DFT results

Task: estimate the DFT-PBEsol result for HfNbSi2 (space group P4/mmm).
Answer: ρ_0λ averaged over transport directions 11.99 10⁻¹⁶ Ω m², in-plane ρλ product 12.54 10⁻¹⁶ Ω m², product of resistivity and electron mean free path along the c direction 11.02 10⁻¹⁶ Ω m² and ν_H 0.334

Q: What does DFT-PBEsol give for VMoC (space group P3m1)?
A: The ρ_0λ averaged over transport directions is 9.541 10⁻¹⁶ Ω m², the in-plane ρλ product is 10.48 10⁻¹⁶ Ω m², the product of resistivity and electron mean free path along the c direction is 8.093 10⁻¹⁶ Ω m², the ν_H is 0.253, the longitudinal acoustic velocity (polycrystalline average) is 7.793 km/s and the transverse acoustic velocity v_T in polycrystalline form is 4.480 km/s.

Q: What does DFT-PBEsol give for InCu2Sn (space group P-6m2)?
A: The ρ_0λ averaged over transport directions is 9.387 10⁻¹⁶ Ω m², the in-plane ρλ product is 8.650 10⁻¹⁶ Ω m², the product of resistivity and electron mean free path along the c direction is 11.32 10⁻¹⁶ Ω m², the ν_H is 0.338, the longitudinal acoustic velocity (polycrystalline average) is 4.073 km/s and the transverse acoustic velocity v_T in polycrystalline form is 2.015 km/s.

Task: estimate the DFT-PBEsol result for TiRhCoAl (space group P4mm).
Answer: ρ_0λ averaged over transport directions 14.77 10⁻¹⁶ Ω m², in-plane ρλ product 11.41 10⁻¹⁶ Ω m², product of resistivity and electron mean free path along the c direction 35.79 10⁻¹⁶ Ω m², ν_H 0.337, longitudinal acoustic velocity (polycrystalline average) 6.298 km/s and transverse acoustic velocity v_T in polycrystalline form 3.123 km/s

Task: estimate the DFT-PBEsol result for Nb2MoRu (space group P4/mmm).
Answer: ρ_0λ averaged over transport directions 14.80 10⁻¹⁶ Ω m², in-plane ρλ product 14.26 10⁻¹⁶ Ω m², product of resistivity and electron mean free path along the c direction 16.01 10⁻¹⁶ Ω m², ν_H 0.324, longitudinal acoustic velocity (polycrystalline average) 6.126 km/s and transverse acoustic velocity v_T in polycrystalline form 3.126 km/s

Q: What does DFT-PBEsol give for VSe (space group P63/mmc) (remark: not the ground state)?
A: The ρ_0λ averaged over transport directions is 12.24 10⁻¹⁶ Ω m², the in-plane ρλ product is 20.10 10⁻¹⁶ Ω m² and the product of resistivity and electron mean free path along the c direction is 6.872 10⁻¹⁶ Ω m².

Q: What does DFT-PBEsol give for TaRuRhAl (space group P4mm)?
A: The ρ_0λ averaged over transport directions is 10.10 10⁻¹⁶ Ω m², the in-plane ρλ product is 10.82 10⁻¹⁶ Ω m², the product of resistivity and electron mean free path along the c direction is 8.916 10⁻¹⁶ Ω m², the ν_H is 0.322, the longitudinal acoustic velocity (polycrystalline average) is 5.509 km/s and the transverse acoustic velocity v_T in polycrystalline form is 2.823 km/s.

Task: estimate the DFT (r2SCAN) result for InAuPdSn (space group P3m1).
Answer: ρ_0λ averaged over transport directions 9.539 10⁻¹⁶ Ω m², in-plane ρλ product 8.592 10⁻¹⁶ Ω m², product of resistivity and electron mean free path along the c direction 12.24 10⁻¹⁶ Ω m² and ν_H 0.402